{"compound": "NbVPd2", "space_group": "P4/mmm", "method": "r²SCAN", "average volume per atom [Å³ per atom]": 15}
{"compound": "KSbO2", "space_group": "C2/c", "method": "GGA-PBEsol", "average volume per atom [Å³ per atom]": 19}